In2Te3 (space group Imm2) by r2SCAN+rVV10 → G-modulus 14 GPa, Young's modulus 35 GPa
RbZn4P3 (space group P4/mmm) by r2SCAN meta-GGA → G-modulus 25.5 GPa, Young's modulus 64.0 GPa, negative ratio of transverse to axial strain 0.25, crystallographic density D_x 4.43 g/cm3, bulk modulus (K) 41.3 GPa, elastic anisotropy index Aᵁ 1.0
Na4UO2(CO3)3 (space group Cc) by r2SCAN meta-GGA → G-modulus 21.5 GPa, Young's modulus 55.5 GPa, negative ratio of transverse to axial strain 0.29, crystallographic density D_x 3.78 g/cm3, bulk modulus (K) 41.3 GPa, elastic anisotropy index Aᵁ 1.4 [expt.: Na4UO2(CO3)3 (čejkaite): density 3.67 g/cm³]
Zn2GeTe4 (space group I-42m) by r2SCAN+rVV10 → G-modulus 20 GPa, Young's modulus 50 GPa
CdAu2F8 (space group P4/mcc) by r2SCAN meta-GGA → G-modulus 19.5 GPa, Young's modulus 47.0 GPa, negative ratio of transverse to axial strain 0.20, crystallographic density D_x 6.40 g/cm3, bulk modulus (K) 24.4 GPa, elastic anisotropy index Aᵁ 0.45
La3AgSiSe7 (space group P63) by r2SCAN meta-GGA → G-modulus 28.9 GPa, Young's modulus 74.0 GPa, negative ratio of transverse to axial strain 0.28, crystallographic density D_x 5.85 g/cm3, bulk modulus (K) 56.2 GPa, elastic anisotropy index Aᵁ 0.02
Ga5As3Se3 (space group Pmm2) by r2SCAN+rVV10 → G-modulus 31.6 GPa, Young's modulus 79.4 GPa, negative ratio of transverse to axial strain 0.26, crystallographic density D_x 5.17 g/cm3, bulk modulus (K) 54.1 GPa, elastic anisotropy index Aᵁ 1.0
AgAuTe (space group C2/m) by r2SCAN+rVV10 → G-modulus 14.9 GPa, Young's modulus 39.7 GPa, negative ratio of transverse to axial strain 0.33, crystallographic density D_x 9.90 g/cm3, bulk modulus (K) 32.0 GPa, elastic anisotropy index Aᵁ 3.0
Ta2VB3O12 (space group I41/amd) by r2SCAN meta-GGA → G-modulus 165 GPa, Young's modulus 415 GPa
Cs2MoOCl5 (space group Cmcm) by r2SCAN+U+rVV10 → G-modulus 9 GPa, Young's modulus 24 GPa
Y3RuO7 (space group C2221) by r2SCAN meta-GGA → G-modulus 83.4 GPa, Young's modulus 211 GPa, negative ratio of transverse to axial strain 0.26, crystallographic density D_x 5.61 g/cm3, bulk modulus (K) 139 GPa, elastic anisotropy index Aᵁ 0.42
Y3AsSe2 (space group Immm) by r2SCAN meta-GGA → G-modulus 48.1 GPa, Young's modulus 121 GPa, negative ratio of transverse to axial strain 0.25, crystallographic density D_x 5.71 g/cm3, bulk modulus (K) 81.5 GPa, elastic anisotropy index Aᵁ 1.2
Cu3GeSe4 (space group I-42m) by r2SCAN meta-GGA → G-modulus 26 GPa, Young's modulus 69 GPa
Ti2Bi3Sb (space group Fmm2) by r2SCAN meta-GGA → G-modulus 41.9 GPa, Young's modulus 106 GPa, negative ratio of transverse to axial strain 0.27, crystallographic density D_x 9.85 g/cm3, bulk modulus (K) 75.7 GPa, elastic anisotropy index Aᵁ 0.55
BaYZn2Ge2 (space group P63/mmc) by r2SCAN meta-GGA → G-modulus 45.3 GPa, Young's modulus 110 GPa, negative ratio of transverse to axial strain 0.21, crystallographic density D_x 5.88 g/cm3, bulk modulus (K) 61.2 GPa, elastic anisotropy index Aᵁ 0.18
Th6Mn23 (space group Fm-3m) by r2SCAN meta-GGA → G-modulus 52.2 GPa, Young's modulus 125 GPa, negative ratio of transverse to axial strain 0.19, crystallographic density D_x 8.30 g/cm3, bulk modulus (K) 68.0 GPa, elastic anisotropy index Aᵁ 0.00